| compound | symmetry | theory | result |
|---|---|---|---|
| Ba3CaGe2 | Ibam | r²SCAN | volume of the conventional unit cell 910.3 Å³; number of formula units Z 4 |
| face-centered cubic Ir | - | GFN1-xTB (tight binding) | volume of the conventional unit cell (4 atoms) 60.95 Å³ |
| CaPd3Au2 | P6/mmm, No. 191 | r²SCAN | volume of the conventional unit cell (Z = 1) 113.7 Å³ |
| BaAlSi | P-6m2, No. 187 | r²SCAN | volume of the conventional unit cell 83.67 Å³; number of formula units Z 1 |
| Th3Ru2Al4 | P-6, No. 174 | r²SCAN | volume of the conventional unit cell (Z = 1) 189.8 Å³; volume per atom 21.09 Å³ |
| C14 Laves phase ZrRe2 | - | GGA-PBE | volume of the conventional unit cell 210.6 Å³; number of formula units Z 4 |
| Ni3RhZr8 | P422 | SevenNet-l3i5 (machine-learned potential) | volume of the conventional unit cell 227.6 Å³; number of formula units Z 1; volume per atom 18.97 Å³ |
| MgHg5S2Te4 | P3m1, No. 156 | r²SCAN | volume of the conventional unit cell (12 atoms) 382.8 Å³ |
| BaSc2F8 | C2/m, No. 12 | r²SCAN | volume of the conventional unit cell (22 atoms) 270.6 Å³ |
| CuSc2TaN4 | C2/m, No. 12 | r²SCAN | volume of the conventional unit cell 390.4 Å³; number of atoms in the cell 32 |
| SnSi2O6 | C222, No. 21 | MACE-MPA-0 (machine-learned potential) | volume of the conventional unit cell 296.7 Å³; number of atoms in the cell 18 |
| InGa3P3As | R3m, No. 160 | GFN1-xTB (tight binding) | volume of the conventional unit cell (hexagonal axes, 24 atoms) 561.8 Å³; volume per atom 23.41 Å³ |
| PdCo2 | P63/mmc | MEAM (force field) | volume of the conventional unit cell (Z = 2) 77.82 Å³ |
| CrPt8 | I4/mmm, No. 139 | r²SCAN | volume of the conventional unit cell 270.9 Å³; number of formula units Z 2 |
| La4YMg | P4/mmm, No. 123 | r²SCAN | volume of the conventional unit cell 211.7 Å³; number of atoms in the cell 6; volume per atom 35.29 Å³ |
| Yb2O2S | P-3m1, No. 164 | SevenNet-l3i5 (machine-learned potential) | volume of the conventional unit cell (5 atoms) 86.05 Å³ |
| ScTlSe2 | R-3m | r²SCAN | volume of the conventional unit cell (hexagonal axes, Z = 3) 314.5 Å³ |
| Cs3RbC4O4 | Amm2, No. 38 | HSE | volume of the conventional unit cell 510.9 Å³; number of formula units Z 2 |
| TaNb4P5 | P-6m2, No. 187 | PET-OMat-S (machine-learned potential) | volume of the conventional unit cell 161.5 Å³; number of formula units Z 1; volume per atom 16.15 Å³ |
| Ca2FeTeO6 | P21/c | r2SCAN+U | volume of the conventional unit cell 239.2 Å³; number of formula units Z 2 |
| RbNa2P | R-3m, No. 166 | GGA-PBEsol | volume of the conventional unit cell (hexagonal axes, 12 atoms) 345.4 Å³ |
| HgSn2Se2Te | P3m1, No. 156 | r²SCAN | volume of the conventional unit cell (Z = 1) 165.1 Å³; volume per atom 27.52 Å³ |
| WSb2O6 | Pc, No. 7 | r²SCAN | volume of the conventional unit cell 256.9 Å³; number of atoms in the cell 18 |
| WSe3 | Pm-3m, No. 221 | PET-OMAD-S (machine-learned potential) | volume of the conventional unit cell (4 atoms) 116.6 Å³ |
| HfZrSnS6 | R3, No. 146 | r2SCAN+D3(BJ)+SOC | volume of the conventional unit cell (hexagonal axes, 27 atoms) 618.9 Å³ |
| Co3Pd | Pmmn, No. 59 | SevenNet-l3i5 (machine-learned potential) | volume of the conventional unit cell 99.42 Å³; number of atoms in the cell 8 |
| cubic SrTiO3 | - | PET-OMat-S+D3(BJ) (machine-learned potential) | volume of the conventional unit cell 60.05 Å³; number of atoms in the cell 5; volume per atom 12.01 Å³ |
| Ca(OH)Cl | P63mc, No. 186 | r²SCAN | volume of the conventional unit cell (8 atoms) 127.0 Å³ |
| TiRuAuPt | Pmmm, No. 47 | TPSS | volume of the conventional unit cell 60.50 Å³; number of atoms in the cell 4 |
| Ga2As2STe5 | R3m, No. 160 | r2SCAN+rVV10 | volume of the conventional unit cell (hexagonal axes) 785.7 Å³; number of atoms in the cell 30 |
| Sn3O4 | Pbam | PET-MAD-S 1.6 (machine-learned potential) | volume of the conventional unit cell 227.2 Å³; number of formula units Z 2 |
| Mo5V3 | Cmmm, No. 65 | GGA-PBEsol | volume of the conventional unit cell (Z = 2) 230.0 Å³ |